With r2SCAN with spin–orbit coupling, we obtain for hole transport in tetragonal O4PtTi [#109] (remark: The undoped crystal's own electrons and holes change the coefficient by 10 μV/K or more up to 10¹⁹ per cm³ at 900 K, and the second set's often at heavier doping and lower temperature too. Those values hang on the gap, and on giving electrons and holes the same relaxation time. r2SCAN usually makes a gap too narrow. HSE06 gives these bands a gap of 2.34 eV) a Seebeck coefficient at 300 K (doping 1e+18 per cm³) of 636 μV/K, a Seebeck coefficient at 300 K (doping 1e+19 per cm³) of 438 μV/K, a Seebeck coefficient at 300 K (doping 1e+20 per cm³) of 244 μV/K and a Seebeck coefficient at 300 K (doping 1e+21 per cm³) of 85 μV/K.